DFT results

Crystal & Space group & Method & Remark & Phonon thermal conductivity along the c-axis at 300 K [W/m·K] \\
\hline
Ga$_{3}$BN$_{2}$P$_{2}$ & P$\bar{4}$m2, No. 115 & r2SCAN & doubtful & 46.93 \\
Zr$_{2}$GeTiO$_{8}$ & I$\bar{4}$, No. 82 & PBEsol & doubtful: two programs disagree under PBEsol & 3.995 \\
InAl$_{4}$Sb$_{5}$ & R3m, No. 160 & r2SCAN & doubtful & 12.32 \\